Computed values

Crystal, Symmetry, Functional, Result
ZrTiSb, P4/nmm, GGA-PBEsol, intrinsic resistivity at 300 K 26 micro-ohm cm
Ge2(BO3)I, P321, r²SCAN+rVV10, density ρ 4.38 g/cm3; energy above the lowest-energy combination of other phases 135 meV per atom; cohesive energy 4.95 eV/atom